Computed values

compound & space group & functional & remark & result \\
\hline
Sc$_2$Ti$_5$B$_6$N$_4$ & #166 & DFT-PBE & - & magnetic moment per formula unit 0.00 μB \\
Ga2GeO5 & C2/m & HSEsol & - & total magnetic moment 0.00 μB/formula unit \\
SrMgGe & #62 & DFT-r2SCAN & - & total spin moment 0.00 μB per formula unit \\
RuCo3Si4 & R3 & DFT-PBEsol & other calculations of this phase find no net moment & magnetic moment per formula unit 0.81 μB \\